DFT results

TaSb (P-6m2) by r2SCAN+rVV10 → net moment per formula unit 0.00 μB
Y2Ru2Rh3B4 (Fmmm) by DFT (r2SCAN) → net moment per formula unit 0.00 μB
α-NiS by HSEsol (remark: in its own antiferromagnetic order) → net moment per formula unit 0.00 μB
Mg3WN4 (Pmn21) by DFT (r2SCAN) → net moment per formula unit 0.00 μB
PbGe24Si11O72 (P1) by DFT (r2SCAN) → net moment per formula unit 0.00 μB
TiNiSb (P6_3mc) by r2SCAN+rVV10 → net moment per formula unit 0.00 μB
Sr2MnGe2OS6 (P-421m) by DFT (r2SCAN) → net moment per formula unit 0.00 μB
LuAgCd (P-62m) by DFT (r2SCAN) → net moment per formula unit 0.00 μB
Ca7NbSi2N9 (P2_1/m) by DFT (r2SCAN) → net moment per formula unit 0.00 μB
Mg(OH)2 (Fdd2) by r2SCAN+D3 → net moment per formula unit 0.00 μB
Cu2SiO4 (I-42d) by LDA+U (remark: other calculations of this phase find no net moment) → net moment per formula unit 2.00 μB
NaCaLaZn3O6 (P2_12_12_1) by DFT (r2SCAN) → net moment per formula unit 0.00 μB
BaNpO4 (Pbcm) by r2SCAN+U → net moment per formula unit 0.00 μB
Ti5ReO12 (P2/c) by r2SCAN+U → net moment per formula unit 0.00 μB
LiPdInF6 (P4_2nm) by DFT (r2SCAN) → net moment per formula unit 0.00 μB
LaPtGa (P-62m) by DFT (r2SCAN) → net moment per formula unit 0.00 μB
HgMnSSe (Cm) by DFT (r2SCAN) (remark: another spin order may be lower) → net moment per formula unit 5.0 μB
PbVBO4 (Cmce) by PBE+U (remark: another spin order may be lower) → net moment per formula unit 2.00 μB
Ba3Ca5Si4 (Pm) by DFT (r2SCAN) → net moment per formula unit 0.00 μB
BaC4O4 (I4_1/a) by DFT (r2SCAN) → net moment per formula unit 0.00 μB
Ni7Hg (Fm-3m) by SCAN (remark: another spin order may be lower) → net moment per formula unit 4.48 μB
FeCoNi6 (P4/mmm) by WC → net moment per formula unit 8.35 μB
Tl2HgS4 (Pnma) by r2SCAN+rVV10 → net moment per formula unit 0.00 μB
Zn2TiTe4 (P3) by r2SCAN+rVV10 (remark: the magnetic order is undecided) → net moment per formula unit 0.02 μB
AlCrO2Cl2 (Pmm2) by HSE06+D3 (remark: other calculations of this phase find no net moment) → net moment per formula unit 3.0 μB
Sr2HfS3 (P6_3/mmc) by r2SCAN+rVV10 → net moment per formula unit 0.00 μB
K4Ba2MnSi2 (Amm2) by DFT (r2SCAN) → net moment per formula unit 0.07 μB
LiHfAu4 (C2/m) by DFT (r2SCAN) → net moment per formula unit 0.00 μB
Cu3RuO4 (P-1) by DFT (r2SCAN) (remark: the magnetic order is undecided) → net moment per formula unit 0.00 μB
In2Se3 (R-3m) by HSE06+D3 → net moment per formula unit 0.00 μB
Ir3CuAl4 (Im-3m) by DFT (r2SCAN) → net moment per formula unit 0.00 μB
CuHfTaTe5 (P2_1/m) by r2SCAN+rVV10 → net moment per formula unit 0.00 μB